Computed values

| formula | symmetry | functional | result | measured |
|---|---|---|---|---|
| Al2 N2 O2 Si1 | #6 | DFT (r2SCAN) | crystal density 3.08 g cm⁻³; cohesive energy of the solid 6.11 eV atom⁻¹ | Al2 N2 O2 Si1 (phase not stated): density 3.1 g/cm³ |
| Hf3InH2 | Ama2 | r²SCAN+rVV10 | crystal density 11.91 g cm⁻³; energy relative to competing phases 60 meV per atom; cohesive energy of the solid 4.91 eV atom⁻¹; DOS at the Fermi level 0.72 per eV per atom | - |
| Pt3 V2 | #139 | r²SCAN+D4 | crystal density 15.97 g cm⁻³; energy relative to competing phases 20 meV per atom; DOS at the Fermi level 0.62 per eV per atom | - |
| Tl<sub>3</sub>AsO<sub>4</sub> (thallium(I) arsenate) | #173 | DFT-PBE | crystal density 6.32 g cm⁻³; cohesive energy of the solid 3.76 eV atom⁻¹ | - |
| Cs3LaF6 | R-3 | DFT (r2SCAN) | crystal density 3.88 g cm⁻³; cohesive energy of the solid 4.63 eV atom⁻¹ | - |
| As1 I1 Mg2 | #166 | r²SCAN+rVV10 | crystal density 4.21 g cm⁻³; energy relative to competing phases 68 meV per atom; cohesive energy of the solid 2.91 eV atom⁻¹ | - |
| SrAg2Ge2 | I4/mmm | DFT (r2SCAN) | crystal density 6.93 g cm⁻³; energy relative to competing phases -3 meV per atom; cohesive energy of the solid 3.42 eV atom⁻¹; DOS at the Fermi level 0.29 per eV per atom | - |
| As4 Co1 Cr3 Sr2 | #12 | DFT (r2SCAN) | crystal density 5.13 g cm⁻³; cohesive energy of the solid 3.66 eV atom⁻¹; DOS at the Fermi level 0.32 per eV per atom | - |
| α-diplatinum silicide | - | DFT (r2SCAN) | crystal density 14.99 g cm⁻³; cohesive energy of the solid 6.11 eV atom⁻¹; DOS at the Fermi level 0.23 per eV per atom | density 15.196 g/cm³ (α, ZrH2 type, at 34 at.% Si, X-ray density) |
| Al1 Bi1 O3 | #160 | DFT (r2SCAN) | crystal density 8.41 g cm⁻³; energy relative to competing phases 56 meV per atom; cohesive energy of the solid 5.14 eV atom⁻¹ | Al1 Bi1 O3 (perovskite, R3c): density 8.201 g/cm³ (from unit-cell volume) |
| Ba2 S3 Tl2 | #199 | DFT (r2SCAN) | crystal density 5.90 g cm⁻³; cohesive energy of the solid 3.96 eV atom⁻¹ | - |
| ZnF<sub>2</sub> (zinc fluoride) | #137 | rev-vdW-DF2 | crystal density 4.96 g cm⁻³; energy relative to competing phases 58 meV per atom | ZnF2 (tetragonal, P42/mnm): density 4.84 g/cm³ |